formula	symmetry	system	functional	result
tetragonal Nb2Co2GaSb	I-42d, No. 122	evaluated at temperature T = 300 K	r²SCAN	phonon frequency below which 50% of the heat is carried 89 cm-1; phonon frequency below which 90% of the heat is carried 188 cm-1
orthorhombic HfGeO4	Pmn21, No. 31	-	GGA-PBEsol	lowest zone-centre optic mode frequency (negative when imaginary) 89.75 cm-1; one-third of the trace of the high-frequency dielectric tensor 4.804; long-wavelength index of refraction (isotropic average) 2.192